Crystal & Symmetry & Method & ΔE$_{RPA}$ (this structure minus the other) [meV per atom] \\
\hline
TaNbC$_{2}$ & I4$_{1}$/amd, No. 141 & the RPA on two polymorphs (on r²SCAN's orbitals) & 20 \\